orthorhombic LiBaYSe₃ (space group #63)
functional: AMSET (on r2SCAN's bands)
photodiode electron mobility μ_n: 25.3 cm2/V·s
hole mobility in the photodiode: 12.3 cm2/V·s

trigonal InGeTe₃ (space group #162)
functional: AMSET (on HSE06's bands)
photodiode electron mobility μ_n: 92.6 cm2/V·s
hole mobility in the photodiode: 223.4 cm2/V·s